formula  symmetry  functional  result
NBrCl2  Pmm2  r²SCAN+D4  density 1.99 g/cm³; energy above competing phases 39 meV/atom
W2NiP3  C2/m  r2SCAN  density 10.26 g/cm³; energy above competing phases 45 meV/atom; cohesive energy 5.56 eV/atom; states at Fermi level 0.37 per eV per atom
La2SiCl2  P-3m1  r2SCAN  density 4.10 g/cm³; energy above competing phases 8 meV/atom; cohesive energy 4.91 eV/atom
As2PoTe2  C2/m, monoclinic  r²SCAN+rVV10  density 6.85 g/cm³; cohesive energy 2.69 eV/atom
Rb2Na  P-3m1  PBEsol  density 1.596 g/cm³; mean distance to the nearest neighbour 4.290 Å; lattice constant a 7.217 Å; lattice constant c 8.947 Å; mean distance from Rb to its 8 nearest neighbours 4.502 Å; mean distance from Na to its 8 nearest neighbours 4.418 Å
CuB3As2S2  P-4m2, tetragonal  r2SCAN  density 4.59 g/cm³; cohesive energy 4.47 eV/atom
FeGeO3  P-1, triclinic  r2SCAN  density 5.86 g/cm³; energy above competing phases 72 meV/atom; cohesive energy 5.02 eV/atom
NbNa7SiSe8  P-4, tetragonal  r2SCAN  density 3.38 g/cm³; energy above competing phases 38 meV/atom; cohesive energy 3.40 eV/atom